crystal	symmetry	theory	remark	result
GdFe3(BO3)4	R32	optB86b-vdW	-	unit cell volume (hexagonal axes) 605.4 Å³; number of atoms in the cell 60
MoN4RuTi2	P-6m2	OFR2	-	unit cell volume (8 atoms) 78.51 Å³
CoLaSb2	P4/nmm	DFT (PBEsol)	-	unit cell volume (Z = 2) 187.6 Å³
Al3La3RhSn2	P-62m	r2SCAN meta-GGA	-	unit cell volume (Z = 1) 223.1 Å³
Ag2C9Mg4Mo6Ta6	C2/m	r²SCAN-L	-	unit cell volume (54 atoms) 739.3 Å³; volume per atom 13.69 Å³
Al2Mn3Te6	P-31c	r2SCAN meta-GGA	-	unit cell volume (Z = 2) 628.1 Å³
Co7Fe	P-6m2	HSE06 hybrid DFT	doubtful: the cell isn't fully relaxed	unit cell volume (8 atoms) 93.87 Å³
TlLi2BiCl6	R-3	r2SCAN meta-GGA	doubtful	unit cell volume (hexagonal axes, 30 atoms) 870.5 Å³
Cu2S2SnTe2Zn	Fmm2	PET-OMat-S (machine-learned potential)	-	unit cell volume 788.8 Å³; number of atoms in the cell 32
B5Ga2N6P	R3m	HSE12s	-	unit cell volume (hexagonal axes, 42 atoms) 340.3 Å³; volume per atom 8.103 Å³
CuMoO4 (copper molybdate)	P4_2/m	r2SCAN meta-GGA	-	unit cell volume 273.4 Å³; number of atoms in the cell 12; volume per atom 22.78 Å³
As2GeS2Te2	Imm2	r2SCAN meta-GGA	-	unit cell volume (14 atoms) 372.8 Å³
Nb2OsZr	P4_2/mmc	DFT-LDA	-	unit cell volume 136.5 Å³; number of formula units Z 2
ordered Hf0.8Zr0.2Se1.6Te0.4	Cm	r²SCAN+D3(BJ)	-	unit cell volume 795.5 Å³; number of atoms in the cell 30
CdCs2Pb	Cmcm	HSE06 hybrid DFT	-	unit cell volume 785.1 Å³; number of formula units Z 4; volume per atom 49.07 Å³
ordered Sc0.5Al2.5BN4	P3m1	TM	-	unit cell volume (16 atoms) 156.8 Å³
TaSi2 (tantalum disilicide)	Cmcm	MS-PBEl	-	unit cell volume 178.5 Å³; number of atoms in the cell 12
Co3N2P2Th2	I4mm	r²SCAN+rVV10	-	unit cell volume (Z = 2) 250.2 Å³
CsY3Zn4Te2	P-6m2	r2SCAN meta-GGA	-	unit cell volume 276.6 Å³; number of formula units Z 1; volume per atom 27.66 Å³
Y3Ni2Al3O12	R-3	r2SCAN meta-GGA	-	unit cell volume (hexagonal axes, Z = 12) 2645 Å³; volume per atom 11.02 Å³
AsFeRh	Pnma	r2SCAN meta-GGA	-	unit cell volume (12 atoms) 164.8 Å³
Be13Yb	Fm-3c	r2SCAN meta-GGA	-	unit cell volume (112 atoms) 1049 Å³
Cl6TiV	R3	r²SCAN+U	-	unit cell volume (hexagonal axes, 24 atoms) 559.2 Å³
Co2TaTe3	P21/m	r²SCAN+rVV10	-	unit cell volume (12 atoms) 274.7 Å³
Au4P3Pb2Sb	Cm	PET-MAD-S 1.6 (machine-learned potential)	-	unit cell volume 470.0 Å³; number of formula units Z 2
CsHf8Nb8Sb9Si16Te7	Cm	r²SCAN+rVV10	-	unit cell volume (Z = 2) 2235 Å³
anatase (titanium dioxide)	-	r2SCAN meta-GGA	-	unit cell volume (12 atoms) 136.7 Å³; volume per atom 11.39 Å³
W (tungsten)	Pm-3n	GFN1-xTB (tight binding)	-	unit cell volume (8 atoms) 141.7 Å³
Ag2Co2Ir3	Cm	DFT (PBEsol)	-	unit cell volume 192.9 Å³; number of formula units Z 2; volume per atom 13.78 Å³
AlCu2	I4/mmm	vdW-DF3-opt2	-	unit cell volume (6 atoms) 74.19 Å³; volume per atom 12.36 Å³
LiCaH3	Pm-3m	r²SCAN+rVV10	-	unit cell volume 46.65 Å³; number of formula units Z 1; volume per atom 9.330 Å³
Re2O5F	Cmmm	r2SCAN meta-GGA	-	unit cell volume 216.8 Å³; number of atoms in the cell 16; volume per atom 13.55 Å³